Computed values

Sc6HfSe8 [Fm-3m] by r2SCAN meta-GGA → volume of the unit cell (60 atoms) 1277 Å³, volume per atom 21.29 Å³
lithium gallate [Pna21] by AM05 → unit cell volume 174.9 Å³, number of formula units Z 4
SrCaBr2Cl2 [R3m] by DFT (PBE) → unit-cell volume (hexagonal axes) 539.7 Å³, number of formula units Z 3
YPd2Al3 [P6/mmm] by PET-OMAD-S (machine-learned potential) → volume of the conventional unit cell (6 atoms) 103.1 Å³
NiCu5 [Cm] by r2SCAN meta-GGA → cell volume V (12 atoms) 134.9 Å³, volume per atom 11.24 Å³
Sn4Ge3C [P-43m] by DFT (PBEsol) → unit cell volume 199.6 Å³, number of atoms in the cell 8, volume per atom 24.95 Å³
dithallium tritelluride [Cc] by r²SCANh → volume of the unit cell (20 atoms) 735.0 Å³, volume per atom 36.75 Å³
Cd2Pb3O8 [C2/m] by PET-OMat-S (machine-learned potential) → conventional cell volume 411.5 Å³, number of atoms in the cell 26
AgMg5 [P-62m] by MACE-MPA-0 (machine-learned potential) → volume of the unit cell 126.5 Å³, number of atoms in the cell 6
RbAuH2I4 [I222] by DFT-LDA → unit cell volume (16 atoms) 483.7 Å³
Fe2InCrS6 [P-1] by r2SCAN meta-GGA → unit-cell volume (Z = 2) 399.6 Å³
Ta6AgAu3 [Amm2] by EAM (force field) (remark: doubtful: it relaxed to a cell whose proportions differ from the given one's by over 8%) → unit-cell volume 364.5 Å³, number of formula units Z 2
Ba2BiSbO5 [P21] by r2SCAN meta-GGA → unit cell volume 329.7 Å³, number of formula units Z 2
CsBaNiGa [Cmcm] by r2SCAN meta-GGA → cell volume V (16 atoms) 710.9 Å³, volume per atom 44.43 Å³
KNi2Se2 [I4/mmm] by vdW-DF-cx → conventional cell volume (Z = 2) 193.9 Å³
CsBH4 [F-43m] by r2SCAN meta-GGA → cell volume V 392.7 Å³, number of atoms in the cell 24, volume per atom 16.36 Å³